{"formula": "Ga2 N3 Y1", "sg": "Immm", "xc": "SevenNet-0 (machine-learned potential)", "cell volume V (12 atoms) [Å³]": 137.7}
{"formula": "B1 Re1 W1", "sg": "Ima2", "xc": "DFT-r2SCAN", "volume of the unit cell (12 atoms) [Å³]": 142.3}
{"formula": "HfPdAl2", "sg": "P4/mmm", "xc": "DFT-HSE06", "unit cell volume [Å³]": 66.35, "number of formula units Z": 1}
{"formula": "Co6 Fe4 Ni1 Pt1", "sg": "Fmm2", "xc": "DFT-PBEsol", "unit cell volume [Å³]": 535.4, "number of atoms in the cell": 48}
{"formula": "I4 In2 Sn1", "sg": "C2/m", "xc": "MS-B86bl", "unit cell volume (Z = 2) [Å³]": 695.8}
{"formula": "Cs2 O4 Pb1 Si1", "sg": "P-3m1", "xc": "MACE-MPA-0 (machine-learned potential)", "cell volume (8 atoms) [Å³]": 141.8}
{"formula": "La2Cu6Si3", "sg": "P-62m", "xc": "DFT-r2SCAN", "cell volume V (Z = 1) [Å³]": 189.1}
{"formula": "perovskite KZnF3", "sg": "Pm-3m", "xc": "TPSS", "conventional cell volume [Å³]": 69.18, "number of formula units Z": 1}
{"formula": "LaCuOTe", "sg": "P4/nmm", "xc": "DFT-r2SCAN", "volume of the unit cell [Å³]": 163.5, "number of formula units Z": 2}
{"formula": "Si1 Zr2", "sg": "I4/mcm", "xc": "DFT-HSE06", "conventional cell volume (Z = 4) [Å³]": 231.1}
{"formula": "B4 Ni1 Ti1", "sg": "P6/mmm", "xc": "DFT-r2SCAN", "unit cell volume [Å³]": 47.64, "number of formula units Z": 1}
{"formula": "Te1 Y2", "sg": "I4/mmm", "xc": "r²SCAN+rVV10", "volume of the conventional unit cell [Å³]": 327.7, "number of atoms in the cell": 12, "volume per atom [Å³]": 27.31}
{"formula": "Ca2 F1 N1", "sg": "Fd-3m", "xc": "DFT-r2SCAN", "unit cell volume (Z = 16) [Å³]": 979.2}
{"formula": "Hf1 N2 Zn1", "sg": "P3m1", "xc": "AM05", "unit-cell volume [Å³]": 47.29, "number of atoms in the cell": 4}
{"formula": "Fe1 Mn1 Zn4", "sg": "P4/mmm", "xc": "PET-OMat-S (machine-learned potential)", "volume of the conventional unit cell (6 atoms) [Å³]": 81.54}
{"formula": "NiSe2", "sg": "Pa-3", "xc": "DFT-PBEsol", "unit cell volume [Å³]": 198.1, "number of atoms in the cell": 12}
{"formula": "Al1 O5 Sb1 Si1", "sg": "C2/c", "xc": "HSE06+D3", "cell volume V (32 atoms) [Å³]": 343.4, "volume per atom [Å³]": 10.73}
{"formula": "Mn1 Ni3 Sc2", "sg": "P63/mmc", "xc": "DFT-r2SCAN", "unit cell volume [Å³]": 170.4, "number of formula units Z": 2}
{"formula": "Br6 K1 Rb1 Re1", "sg": "F-43m", "xc": "DFT (LDA)", "remark": "not the ground state", "volume of the conventional unit cell [Å³]": 1027, "number of formula units Z": 4, "volume per atom [Å³]": 28.53}
{"formula": "Ca1 Mn1 O2", "sg": "P4/mmm", "xc": "r²SCAN-L", "remark": "not the ground state", "conventional cell volume (Z = 1) [Å³]": 47.95}
{"formula": "C5 Pb1 Si5 Sn1", "sg": "P3m1", "xc": "SevenNet-l3i5 (machine-learned potential)", "volume of the conventional unit cell (12 atoms) [Å³]": 164.9}
{"formula": "Hf1 Se4 Zr2", "sg": "Pnnm", "xc": "r²SCAN+rVV10", "volume of the conventional unit cell [Å³]": 310.0, "number of atoms in the cell": 14}
{"formula": "marcasite-type RuAs2", "sg": "Pnnm", "xc": "PET-MAD-S 1.6 (machine-learned potential)", "unit cell volume [Å³]": 101.5, "number of atoms in the cell": 6, "volume per atom [Å³]": 16.92}
{"formula": "In1 O4 W1", "sg": "P21/c", "xc": "DFT-PBEsol", "unit cell volume (Z = 2) [Å³]": 145.0}